With GGA-PBEsol, we obtain for HfZrNiSi₃ (space group Amm2, no. 38) a ΘD (elastic) of 394.1 K.